* spherocobaltite (cobaltous carbonate): PBE+U (remark: in its own antiferromagnetic order) magnetic moment per formula unit 0.00 μB
* neptunium monoarsenide (No. 225): HISS magnetic moment per formula unit 3.65 μB